Simulation summary

Q: What does HSE06 give for Ir on Al's site in amorphous Al2O3 (remark: this method failed its lab check; a learned potential made the glass)?
A: The site-to-site spread (1σ) of the (+2/+1) transition level above the valence band maximum is 0.38 eV, the site-to-site spread (1σ) of the (+1/0) transition level above the valence band maximum is 0.15 eV, the site-to-site spread (1σ) of the (0/-1) transition level above the valence band maximum is 0.28 eV, the site-to-site spread (1σ) of the (-1/-2) transition level above the valence band maximum is 0.38 eV and the site-to-site spread (1σ) of the (0/-2) transition level above the valence band maximum is 0.16 eV.